Calculated properties

a Cmcm HfGe₂(010)/Pnma SrH₂(100) junction was studied in r²SCAN+rVV10 (remark: this method failed a lab check: work of separation), where its work of interfacial separation equals 2.12 J m⁻². Tb₂Pd₂Sn [P4/mbm, tetragonal] was studied in r²SCAN, where its imaginary part of the dielectric constant due to interband transitions at 0.5 eV equals 52, its imaginary part of the dielectric constant due to interband transitions at 0.75 eV equals 50, its imaginary part of the dielectric constant due to interband transitions at 1 eV equals 35, its imaginary part of the dielectric constant due to interband transitions at 1.25 eV equals 22, its imaginary part of the dielectric constant due to interband transitions at 1.5 eV equals 16 and its imaginary part of the dielectric constant due to interband transitions at 2 eV equals 16. Within HSE06, Ba2Sb2O5 [P21/c] is found to have a computed bandgap energy of 2.73 eV. Within HSE06+D3(BJ), XeF₂ [I4/mmm, tetragonal] is found to have a computed smallest valence-to-conduction band gap at the same k-point of 4.448 eV.